First-principles data

* SrGeTeO6 in P312, O vacancy, in the growth that favours it most: r2SCAN with HSE06 band edges (remark: further charges may be stable) defect formation energy at mid-gap 1.54 eV
* intermetallic Nb₂Ni₃Ga(0001) surface in P6₃/mmc: r2SCAN work function Φ 4.20 eV
* intermetallic Ca₄Pd₂Pt in R3̄m: r2SCAN position of the reflectivity dip 720 nm, reflectance at the dip 55 %
* intermetallic CaPd₄Sn₂ in I4/mcm: r2SCAN (remark: metallic, and in good metals electrons carry most of the heat) bulk/shear modulus ratio 4.80, speed of longitudinal sound waves 4.15 km/s, speed of sound (transverse waves) 1.68 km/s, average elastic wave velocity vm 1.90 km/s, Debye temperature θD 210 K, lower limit of lattice thermal conductivity 0.58 W/mK
* intermetallic Nd₂Tl in P6₃/mmc: r2SCAN (remark: 4f levels left out) density of states at the Fermi energy including spin-orbit interaction 0.83 per eV per atom
* beta-BiKSe₂(101̄4) surface, top layer Se, then KBi: r2SCAN+rVV10 surface energy σ 0.34 J m-2
* W₃CrC₂N₂ in P6̄m2: revTPSS atomic volume 9.7 Å^3/atom
* ZnMnO₂ (zinc manganese oxide) in P3m1: r2SCAN atomic volume 12.4 Å^3/atom
* Hg₂Zn₂O₂(SeO₄)₂·H₂O in Pbcm: r2SCAN hole effective mass along [100] 2.9 mₑ, hole effective mass along c 6.2 mₑ, effective mass of holes in the b direction 10 mₑ
* MgAl₂Se₄ (magnesium aluminum selenide) in I4̄: r2SCAN+rVV10 splitting of the top two valence bands 0.00 eV
* RbPuSnSe₃ (rubidium plutonium tin selenide) in P2₁/m: r2SCAN+rVV10 energy above the convex hull 38 meV per atom, cohesive energy Ec 4.02 eV atom⁻¹, density 5.65 g/cm3, formation energy with SOC -1.318 eV atom⁻¹
* LiFeBr₃ (lithium iron bromide) in Ama2: HSE06 calculated VBM–CBM gap 3.81 eV
* SrCuAs in P63/mmc: Boltzmann equation in r2SCAN relative coherence contribution to the lattice thermal conductivity at room temperature (BTE, r2SCAN) 1.79 %, ratio of maximum to minimum directional lattice thermal conductivity at room temperature from the Boltzmann transport equation with the r2SCAN functional 1.44, worst-direction phonon thermal conductivity kph at room temperature (Boltzmann transport, r2SCAN) 4.20 W/mK, average phonon linewidth-to-frequency ratio at room temperature from the Boltzmann transport equation with r2SCAN 1.40 %, BTE-calculated mean phonon thermal conductivity κph at room temperature using the r²SCAN functional 5.44 W/mK
* intermetallic LaCuGa₅ in P4/mmm: r2SCAN absolute value of the nuclear quadrupole coupling constant of copper 4.35 MHz, maximum copper nuclear quadrupole resonance (NQR) frequency 2.18 MHz